{"formula": "ordered YTe0.5S0.5", "sg": "R3m", "xc": "AM05", "electronic density of states near the Fermi level (within about 0.2 eV) [states/eV per atom]": 0.189, "average v_F [10⁵ m/s]": 3.195}
{"formula": "InCdVBr6", "sg": "P312", "case": "on the lattice of InMnVBr6", "xc": "DFT (LDA)", "electronic density of states near the Fermi level (within about 0.2 eV) [states/eV per atom]": 0.574, "spin polarization around the Fermi energy [%]": 92.92, "largest on-site spin moment [Bohr magnetons]": 2.309}
{"formula": "MgRuGa", "sg": "Amm2", "xc": "hybrid DFT (HSE06)", "electronic density of states near the Fermi level (within about 0.2 eV) [states/eV per atom]": 0.269}
{"formula": "IrYGe (010) surface", "sg": "Pnma", "case": "thickness t = 6.4 Å", "xc": "DFT (PBEsol)", "electronic density of states near the Fermi level (within about 0.2 eV) [states/eV per atom]": 0.606}
{"formula": "Ga2GeN", "sg": "P63/mmc", "case": "at 12 GPa", "xc": "rSCAN", "electronic density of states near the Fermi level (within about 0.2 eV) [states/eV per atom]": 0.276}
{"formula": "PdRuLa2", "sg": "P4/mmm", "xc": "mBEEF", "electronic density of states near the Fermi level (within about 0.2 eV) [states/eV per atom]": 0.290}
{"formula": "Al4Zr5Y", "sg": "P4/mmm", "xc": "r2SCAN+D3(BJ)-ATM", "remark": "doubtful: the average over energy may be far from the value at the Fermi level itself, and can even change the other way", "electronic density of states near the Fermi level (within about 0.2 eV) [states/eV per atom]": 0.859}
{"formula": "Rh3Ta", "sg": "I4/mmm", "xc": "DFT (PBEsol)", "electronic density of states near the Fermi level (within about 0.2 eV) [states/eV per atom]": 0.723, "arithmetic mean of the Voigt and Reuss shear moduli [GPa]": 156.2, "VRH-averaged elastic modulus E [GPa]": 397.1, "elastic stiffness constant C11 [GPa]": 430.3, "elastic stiffness constant C12 [GPa]": 223.1, "elastic stiffness constant C13 [GPa]": 212.4}
{"formula": "CaSb2O6", "sg": "P4/mmm", "xc": "DFT (LDA)", "electronic density of states near the Fermi level (within about 0.2 eV) [states/eV per atom]": 0.157}
{"formula": "Mn2CaAs2", "sg": "P-3m1", "case": "+2% (0001) biaxial strain", "xc": "r2SCAN+SOC", "remark": "not the ground state", "electronic density of states near the Fermi level (within about 0.2 eV) [states/eV per atom]": 0.243, "largest on-site spin moment [Bohr magnetons]": 4.391, "maximum absolute m_orb over all atomic sites [Bohr magnetons]": 0.005}
{"formula": "CuPdAsSeS", "sg": "Cmc21", "xc": "DFT (r2SCAN)", "electronic density of states near the Fermi level (within about 0.2 eV) [states/eV per atom]": 0.323}
{"formula": "ZnPdZrMg (110) surface", "sg": "F-43m", "case": "thickness t = 18.3 Å", "xc": "r2SCAN+SOC", "electronic density of states near the Fermi level (within about 0.2 eV) [states/eV per atom]": 0.502}
{"formula": "AlZr2", "sg": "I4/mcm", "case": "in the unit cell of Zr2Si", "xc": "r2SCAN+rVV10", "electronic density of states near the Fermi level (within about 0.2 eV) [states/eV per atom]": 0.926}
{"formula": "Cu2PdSc2", "case": "(110)-oriented film, around 12 Å in thickness, indices relative to the ordered structure's axes, outermost Cu exchanged for Au", "xc": "DFT (PBEsol)", "electronic density of states near the Fermi level (within about 0.2 eV) [states/eV per atom]": 0.590}
{"formula": "ordered Hf0.5Ti0.5NiSi", "sg": "Amm2", "case": "+3% (001) biaxial strain", "xc": "DFT (PBEsol)", "electronic density of states near the Fermi level (within about 0.2 eV) [states/eV per atom]": 0.712, "total energy per atom referenced to zero strain [meV atom⁻¹]": 16.77, "avg. in-plane stress (+ = tension) [GPa]": 5.830}
{"formula": "FeSi2", "sg": "P4/mmm", "case": "-2.4% biaxial strain in the (001) plane, other dimensions held", "xc": "HISS", "electronic density of states near the Fermi level (within about 0.2 eV) [states/eV per atom]": 0.199, "average v_F [10⁵ m/s]": 3.844, "total energy per atom referenced to zero strain [meV atom⁻¹]": 24.39, "avg. in-plane stress (+ = tension) [GPa]": -14.63}
{"formula": "Cr3Si", "sg": "Pm-3n", "case": "-3% biaxial strain in the (111) plane", "xc": "r2SCAN+rVV10", "electronic density of states near the Fermi level (within about 0.2 eV) [states/eV per atom]": 0.614, "total energy per atom referenced to zero strain [meV atom⁻¹]": 36.27, "avg. in-plane stress (+ = tension) [GPa]": -18.14}
{"formula": "Sc4N3", "sg": "I4/mmm", "xc": "optB88-vdW", "electronic density of states near the Fermi level (within about 0.2 eV) [states/eV per atom]": 0.351}
{"formula": "AsTe2", "sg": "P-3m1", "xc": "DFT (r2SCAN)", "remark": "doubtful: the k-mesh, or the interpolation on it, may be too coarse", "electronic density of states near the Fermi level (within about 0.2 eV) [states/eV per atom]": 0.665, "average v_F [10⁵ m/s]": 9.305}
{"formula": "Au2AgY", "sg": "P4/mmm", "xc": "DFT (r2SCAN)", "electronic density of states near the Fermi level (within about 0.2 eV) [states/eV per atom]": 0.579, "average v_F [10⁵ m/s]": 6.043}
{"formula": "Ti3NbRu3Co", "sg": "P4mm", "xc": "BLYP", "electronic density of states near the Fermi level (within about 0.2 eV) [states/eV per atom]": 0.847}
{"formula": "Sr2RuRhGe2", "sg": "P-4m2", "xc": "hybrid DFT (HSE06)", "electronic density of states near the Fermi level (within about 0.2 eV) [states/eV per atom]": 0.459}
{"formula": "Ag3Pt", "sg": "Pm-3m", "xc": "HSE12+SOC", "electronic density of states near the Fermi level (within about 0.2 eV) [states/eV per atom]": 0.220, "average v_F [10⁵ m/s]": 10.41, "structural energy difference relative to the I4/mmm form [meV atom⁻¹]": -5.59}
{"formula": "Sc5SbAs4", "sg": "Immm", "xc": "hybrid DFT (HSE06)", "electronic density of states near the Fermi level (within about 0.2 eV) [states/eV per atom]": 0.095}
{"formula": "Cu2ScLa", "sg": "P4/mmm", "case": "in the unit cell of LaScZn2", "xc": "BEEF-vdW", "electronic density of states near the Fermi level (within about 0.2 eV) [states/eV per atom]": 1.037, "average v_F [10⁵ m/s]": 3.302}
{"formula": "NbPt3", "sg": "Pm-3m", "case": "+1% biaxial strain in the (001) plane, other dimensions held", "xc": "DFT (LDA)", "electronic density of states near the Fermi level (within about 0.2 eV) [states/eV per atom]": 1.409, "average v_F [10⁵ m/s]": 2.291}
{"formula": "B19 PtV", "case": "+1.6% strain applied along the [010] axis", "xc": "DFT (PBEsol)", "electronic density of states near the Fermi level (within about 0.2 eV) [states/eV per atom]": 0.975, "average v_F [10⁵ m/s]": 3.115, "total energy per atom referenced to zero strain [meV atom⁻¹]": 5.212, "longitudinal stress in uniaxial tension (+) or compression (−) [GPa]": 7.389}
{"formula": "Pb3Sn", "sg": "Pmmn", "xc": "hybrid DFT (HSE06)", "electronic density of states near the Fermi level (within about 0.2 eV) [states/eV per atom]": 0.174}
{"formula": "NiCoFe5", "sg": "Cm", "case": "-4.5% (100) biaxial strain", "xc": "DFT (LDA)", "electronic density of states near the Fermi level (within about 0.2 eV) [states/eV per atom]": 1.227, "spin polarization around the Fermi energy [%]": -42.22, "largest on-site spin moment [Bohr magnetons]": 2.507}
{"formula": "La2Au6Al", "sg": "P-3m1", "xc": "HISS", "remark": "doubtful", "electronic density of states near the Fermi level (within about 0.2 eV) [states/eV per atom]": 0.331}
{"formula": "Fe3CoTa4", "sg": "P4/mmm", "xc": "r2SCAN+rVV10", "electronic density of states near the Fermi level (within about 0.2 eV) [states/eV per atom]": 0.663, "spin polarization around the Fermi energy [%]": 66.09, "largest on-site spin moment [Bohr magnetons]": 1.605}
{"formula": "Ga2La3Ge4", "case": "(001)-oriented film, film thickness ~8 Å, plane indexed on the ordered lattice", "xc": "hybrid DFT (HSE06)", "electronic density of states near the Fermi level (within about 0.2 eV) [states/eV per atom]": 0.367}